Formula  Symmetry  System  Theory  Remark  Result
barium triselenide (BaSe3)  #7  -  r²SCAN+rVV10  -  ΔEf -1.21 eV atom⁻¹
Ba5Ta4O15  #164  under uniaxial strain of -1.6% in the [1-100] direction  PET-OMat-S (machine-learned potential)  without LO-TO splitting  maximum zone-center phonon frequency (no LO-TO splitting) 836 cm⁻¹